Computed values

With PET-MAD-S 1.6 (machine-learned potential), we obtain for BaCaCdAs2 (Cmc2_1) a unit-cell volume (Z = 4) of 567.5 Å³.
With optB88-vdW, we obtain for SiGe (P-4m2) a unit-cell volume of 180.3 Å³ and a number of formula units Z of 4.
With DFT-r2SCAN, we obtain for CoOsAl2 (Fm-3m) a unit-cell volume of 201.6 Å³ and a number of formula units Z of 4.
Calculations on BaLaTe4 (C2/m) with r2SCAN+rVV10 yield a unit-cell volume of 863.8 Å³ and a number of formula units Z of 4.
Calculations on Nb2CuAl3 (P6_3/mmc) with DFT-r2SCAN yield a unit-cell volume of 181.0 Å³, a number of atoms in the cell of 12 and a volume per atom of 15.09 Å³.
Calculations on In5B6 (C2/m) with DFT-r2SCAN yield a unit-cell volume (44 atoms) of 749.3 Å³ and a volume per atom of 17.03 Å³.
Calculations on InGa2AlAs4 (I-42m) with DFT (LDA) yield a unit-cell volume of 373.4 Å³ and a number of atoms in the cell of 16.
Calculations on alpha-sodium hydroxide (Cmcm) with DFT-PBE yield a unit-cell volume (Z = 4) of 135.7 Å³.
Calculations on silver selenide (Ag2Se) (P42_12) with DFT-r2SCAN yield a unit-cell volume of 140.5 Å³ and a number of formula units Z of 2.
Calculations on Sc2In2S (R-3m) with vdW-DF2 yield a unit-cell volume (hexagonal axes, Z = 3) of 371.0 Å³ and a volume per atom of 24.74 Å³.
With DFT-r2SCAN, we obtain for LiAg2Al (Pm-3m) a unit-cell volume of 247.5 Å³, a number of formula units Z of 4 and a volume per atom of 15.47 Å³.
With DFT-r2SCAN, we obtain for Na2IrH7 (Imm2) a unit-cell volume (20 atoms) of 210.6 Å³ and a volume per atom of 10.53 Å³.
Calculations on Mn2PdGe (P4/mmm) with PET-OMat-S (machine-learned potential) yield a unit-cell volume of 55.52 Å³ and a number of formula units Z of 1.
With DFT-PBEsol, we obtain for TiNbC2 (R3m) a unit-cell volume (hexagonal axes) of 128.5 Å³ and a number of atoms in the cell of 12.
With DFT-r2SCAN, we obtain for Sr2AuSi3 (P6/mmm) a unit-cell volume (Z = 2) of 283.0 Å³ and a volume per atom of 23.58 Å³.
Calculations on B2NP (I-42d) with PET-MAD-S 1.6 (machine-learned potential) yield a unit-cell volume (Z = 4) of 137.9 Å³.
Calculations on Tl3RuO7 (Pbam) with DFT-r2SCAN yield a unit-cell volume of 289.7 Å³ and a number of atoms in the cell of 22.
With DFT-r2SCAN, we obtain for Ca3La2Ge5 (Cmcm) a unit-cell volume (40 atoms) of 1027 Å³.
Calculations on HfTa2Ge2Si4 (C222) with DFT-PBEsol yield a unit-cell volume (18 atoms) of 275.1 Å³.
With PET-MAD-S 1.6 (machine-learned potential), we obtain for Mg3AsSb (Pmm2) a unit-cell volume (5 atoms) of 131.6 Å³.
Calculations on Ag4Cu (Fmmm) with MACE-MPA-0 (machine-learned potential) yield a unit-cell volume of 336.8 Å³ and a number of atoms in the cell of 20.
With r2SCAN+U, we obtain for Mg7Fe22O40 (Cm) a unit-cell volume (138 atoms) of 1510 Å³.
With PET-OMAD-S (machine-learned potential), we obtain for GaIn2PAs2 (P3m1) a unit-cell volume (6 atoms) of 152.7 Å³ and a volume per atom of 25.45 Å³.
With r2SCAN+rVV10, we obtain for Cs2Li3Br5 (C2/m) a unit-cell volume of 607.0 Å³, a number of formula units Z of 2 and a volume per atom of 30.35 Å³.
With DFT-PBE, we obtain for Na2NiO2 (Cmc2_1) a unit-cell volume (20 atoms) of 244.0 Å³.
With DFT-r2SCAN, we obtain for Heusler Co2TaGa a unit-cell volume of 206.6 Å³ and a number of formula units Z of 4.
Calculations on CaPdP (Pmc2_1) with DFT-r2SCAN yield a unit-cell volume (12 atoms) of 237.7 Å³ and a volume per atom of 19.81 Å³.
With PET-OMat-S (machine-learned potential), we obtain for cubic nickel diarsenide a unit-cell volume of 194.0 Å³ and a number of formula units Z of 4.
Calculations on CuAu-ordered GaAlN2 with PET-OMat-S (machine-learned potential) yield a unit-cell volume of 44.76 Å³, a number of formula units Z of 1 and a volume per atom of 11.19 Å³.
Calculations on sodium (Na) (Im-3m) with PET-OMAD-S (machine-learned potential) yield a unit-cell volume (2 atoms) of 72.52 Å³ and a volume per atom of 36.26 Å³.
With DFT-r2SCAN, we obtain for BaPdZn (P4/nmm) a unit-cell volume of 158.1 Å³ and a number of atoms in the cell of 6.
Calculations on Ba4Ir3O10 (Cmce) with DFT-r2SCAN yield a unit-cell volume of 1016 Å³, a number of atoms in the cell of 68 and a volume per atom of 14.94 Å³.